First-principles data

Hg3ZnSe2Te2 (#160); PBEsol0; volume of the conventional unit cell (hexagonal axes): 708.2 Å³; number of formula units Z: 3
AlGa3P4 (#215); rSCAN; volume of the conventional unit cell: 164.2 Å³; number of formula units Z: 1
MgSn(CO3)2 (#148); HSE06; volume of the conventional unit cell (hexagonal axes): 345.9 Å³; number of atoms in the cell: 30
ordered YTe0.5Se0.5 (#194); PET-MAD-S 1.6 (machine-learned potential); volume of the conventional unit cell (8 atoms): 212.1 Å³; volume per atom: 26.51 Å³
cubic HfO2; r²SCAN; volume of the conventional unit cell: 128.8 Å³; number of atoms in the cell: 12
Pd3O4 (#65); HSE12s; volume of the conventional unit cell (14 atoms): 170.3 Å³
HfZr2Pt4As4 (#6); SevenNet-l3i5 (machine-learned potential); volume of the conventional unit cell (Z = 1): 204.0 Å³; volume per atom: 18.55 Å³
NaSbO2 (#12); r²SCAN; volume of the conventional unit cell: 250.4 Å³; number of formula units Z: 4